| Formula | Space group | Method | Result |
|---|---|---|---|
| MgTiCuIn | P4mm | r²SCAN | Fermi-level DOS projected onto Ti 3d orbitals (per eV per Ti atom) 0.95; Fermi-level DOS projected onto Cu 3d orbitals (per eV per Cu atom) 0.084; Fermi-level DOS projected onto In 5s orbitals (per eV per In atom) 0.063; Fermi-level DOS projected onto In 5p orbitals (per eV per In atom) 0.25 |
| LaRh₂SnP | P4/nmm, no. 129 | r²SCAN | Fermi-level DOS projected onto La 5d orbitals (per eV per La atom) 0.52; Fermi-level DOS projected onto La 4f orbitals (per eV per La atom) 0.057; Fermi-level DOS projected onto Rh 4d orbitals (per eV per Rh atom) 0.32; Fermi-level DOS projected onto Sn 5s orbitals (per eV per Sn atom) 0.029; Fermi-level DOS projected onto Sn 5p orbitals (per eV per Sn atom) 0.31; Fermi-level DOS projected onto P 3p orbitals (per eV per P atom) 0.21 |
| Mg₃Ag₂Sn | P4/mmm, no. 123 | r²SCAN | Fermi-level DOS projected onto Ag 4d orbitals (per eV per Ag atom) 0.027; Fermi-level DOS projected onto Sn 5s orbitals (per eV per Sn atom) 0.097; Fermi-level DOS projected onto Sn 5p orbitals (per eV per Sn atom) 0.51 |
| Pr9Sb5O5 | P4/n | r²SCAN+rVV10 | Fermi-level DOS projected onto Pr 5d orbitals (per eV per Pr atom) 0.45; Fermi-level DOS projected onto Sb 5s orbitals (per eV per Sb atom) 0.003; Fermi-level DOS projected onto Sb 5p orbitals (per eV per Sb atom) 0.075; Fermi-level DOS projected onto O 2p orbitals (per eV per O atom) 0.030 |
| Fe2PdP | Cmcm | r²SCAN | Fermi-level DOS projected onto Fe 3d orbitals (per eV per Fe atom) 0.45; Fermi-level DOS projected onto Pd 4d orbitals (per eV per Pd atom) 0.15; Fermi-level DOS projected onto P 3p orbitals (per eV per P atom) 0.10 |
| Tl₄Br₃F₂ | C2/m, no. 12 | r²SCAN+rVV10 | Fermi-level DOS projected onto Tl 6s orbitals (per eV per Tl atom) 0.36; Fermi-level DOS projected onto Tl 6p orbitals (per eV per Tl atom) 0.034; Fermi-level DOS projected onto Br 4p orbitals (per eV per Br atom) 0.66; Fermi-level DOS projected onto F 2p orbitals (per eV per F atom) 0.098 |
| Mn₃Pd₄Ge | I4/mmm, no. 139 | r²SCAN | Fermi-level DOS projected onto Mn 3d orbitals (per eV per Mn atom) 0.17; Fermi-level DOS projected onto Pd 4d orbitals (per eV per Pd atom) 0.20; Fermi-level DOS projected onto Ge 4s orbitals (per eV per Ge atom) 0.036; Fermi-level DOS projected onto Ge 4p orbitals (per eV per Ge atom) 0.61 |
| La₂Pd₈B | Amm2, no. 38 | r²SCAN | Fermi-level DOS projected onto La 5d orbitals (per eV per La atom) 0.25; Fermi-level DOS projected onto La 4f orbitals (per eV per La atom) 0.035; Fermi-level DOS projected onto Pd 4d orbitals (per eV per Pd atom) 0.28; Fermi-level DOS projected onto B 2p orbitals (per eV per B atom) 0.36 |
| Sc₂IrGa₃ | Fmmm, no. 69 | r²SCAN | Fermi-level DOS projected onto Sc 3d orbitals (per eV per Sc atom) 0.55; Fermi-level DOS projected onto Ir 5d orbitals (per eV per Ir atom) 0.41; Fermi-level DOS projected onto Ga 4s orbitals (per eV per Ga atom) 0.010; Fermi-level DOS projected onto Ga 4p orbitals (per eV per Ga atom) 0.26 |
| PuGe3 | Pm-3m | r²SCAN | Fermi-level DOS projected onto Pu 6d orbitals (per eV per Pu atom) 0.23; Fermi-level DOS projected onto Pu 5f orbitals (per eV per Pu atom) 1.91; Fermi-level DOS projected onto Ge 4s orbitals (per eV per Ge atom) 0.051; Fermi-level DOS projected onto Ge 4p orbitals (per eV per Ge atom) 0.27 |
| La₃PTe₂ | Immm, no. 71 | r²SCAN+rVV10 | Fermi-level DOS projected onto La 5d orbitals (per eV per La atom) 0.72; Fermi-level DOS projected onto La 4f orbitals (per eV per La atom) 0.12; Fermi-level DOS projected onto P 3p orbitals (per eV per P atom) 0.058; Fermi-level DOS projected onto Te 5s orbitals (per eV per Te atom) 0.003; Fermi-level DOS projected onto Te 5p orbitals (per eV per Te atom) 0.062 |
| Mg₂Ag₃Au₂ | C2/m, no. 12 | r²SCAN | Fermi-level DOS projected onto Ag 4d orbitals (per eV per Ag atom) 0.033; Fermi-level DOS projected onto Au 5d orbitals (per eV per Au atom) 0.047 |
| La₂Rh₃CuSi₄ | P4̄m2, no. 115 | r²SCAN | Fermi-level DOS projected onto La 5d orbitals (per eV per La atom) 0.82; Fermi-level DOS projected onto La 4f orbitals (per eV per La atom) 0.096; Fermi-level DOS projected onto Rh 4d orbitals (per eV per Rh atom) 0.65; Fermi-level DOS projected onto Cu 3d orbitals (per eV per Cu atom) 0.17; Fermi-level DOS projected onto Si 3p orbitals (per eV per Si atom) 0.52 |
| Ti₅TaCo₄ | P4/mmm, no. 123 | r²SCAN | Fermi-level DOS projected onto Ti 3d orbitals (per eV per Ti atom) 0.85; Fermi-level DOS projected onto Ta 5d orbitals (per eV per Ta atom) 0.55; Fermi-level DOS projected onto Co 3d orbitals (per eV per Co atom) 0.21 |
| La₃IrSi₃ | C2/m, no. 12 | r²SCAN | Fermi-level DOS projected onto La 5d orbitals (per eV per La atom) 0.69; Fermi-level DOS projected onto La 4f orbitals (per eV per La atom) 0.078; Fermi-level DOS projected onto Ir 5d orbitals (per eV per Ir atom) 0.52; Fermi-level DOS projected onto Si 3p orbitals (per eV per Si atom) 0.30 |
| Zr₂Rh₅Ga | Pbam, no. 55 | r²SCAN | Fermi-level DOS projected onto Zr 4d orbitals (per eV per Zr atom) 0.21; Fermi-level DOS projected onto Rh 4d orbitals (per eV per Rh atom) 0.67; Fermi-level DOS projected onto Ga 4s orbitals (per eV per Ga atom) 0.019; Fermi-level DOS projected onto Ga 4p orbitals (per eV per Ga atom) 0.21 |
| Sc2Co2Ga3 | C2/m | r²SCAN | Fermi-level DOS projected onto Sc 3d orbitals (per eV per Sc atom) 0.54; Fermi-level DOS projected onto Co 3d orbitals (per eV per Co atom) 0.54; Fermi-level DOS projected onto Ga 4s orbitals (per eV per Ga atom) 0.026; Fermi-level DOS projected onto Ga 4p orbitals (per eV per Ga atom) 0.24 |
| Ba₂NiRh | R3m, no. 160 | r²SCAN+rVV10 | Fermi-level DOS projected onto Ba 5d orbitals (per eV per Ba atom) 0.26; Fermi-level DOS projected onto Ni 3d orbitals (per eV per Ni atom) 0.23; Fermi-level DOS projected onto Rh 4d orbitals (per eV per Rh atom) 0.21 |
| La₂Cu₂Si | C2/m, no. 12 | r²SCAN | Fermi-level DOS projected onto La 5d orbitals (per eV per La atom) 1.02; Fermi-level DOS projected onto La 4f orbitals (per eV per La atom) 0.095; Fermi-level DOS projected onto Cu 3d orbitals (per eV per Cu atom) 0.086; Fermi-level DOS projected onto Si 3p orbitals (per eV per Si atom) 0.43 |
| Sr₂Au₃Ge | Pmm2, no. 25 | r²SCAN | Fermi-level DOS projected onto Sr 4d orbitals (per eV per Sr atom) 0.30; Fermi-level DOS projected onto Au 5d orbitals (per eV per Au atom) 0.057; Fermi-level DOS projected onto Ge 4s orbitals (per eV per Ge atom) 0.039; Fermi-level DOS projected onto Ge 4p orbitals (per eV per Ge atom) 0.60 |
| AgOs2O2Br6 | Cm | r²SCAN+rVV10 | Fermi-level DOS projected onto Ag 4d orbitals (per eV per Ag atom) 0.19; Fermi-level DOS projected onto Os 5d orbitals (per eV per Os atom) 1.10; Fermi-level DOS projected onto O 2p orbitals (per eV per O atom) 0.23; Fermi-level DOS projected onto Br 4p orbitals (per eV per Br atom) 0.41 |
| Pt₂RhSb | Cmmm, no. 65 | r²SCAN | Fermi-level DOS projected onto Pt 5d orbitals (per eV per Pt atom) 0.25; Fermi-level DOS projected onto Rh 4d orbitals (per eV per Rh atom) 0.53; Fermi-level DOS projected onto Sb 5s orbitals (per eV per Sb atom) 0.034; Fermi-level DOS projected onto Sb 5p orbitals (per eV per Sb atom) 0.087 |
| Ca₂Pd₃Ga₄Al | P4̄m2, no. 115 | r²SCAN | Fermi-level DOS projected onto Ca 3d orbitals (per eV per Ca atom) 0.38; Fermi-level DOS projected onto Pd 4d orbitals (per eV per Pd atom) 0.24; Fermi-level DOS projected onto Ga 4s orbitals (per eV per Ga atom) 0.055; Fermi-level DOS projected onto Ga 4p orbitals (per eV per Ga atom) 0.51; Fermi-level DOS projected onto Al 3p orbitals (per eV per Al atom) 0.29 |
| Y₃Co₂Ge₄ | C2/m, no. 12 | r²SCAN | Fermi-level DOS projected onto Y 4d orbitals (per eV per Y atom) 0.54; Fermi-level DOS projected onto Co 3d orbitals (per eV per Co atom) 0.74; Fermi-level DOS projected onto Ge 4s orbitals (per eV per Ge atom) 0.020; Fermi-level DOS projected onto Ge 4p orbitals (per eV per Ge atom) 0.19 |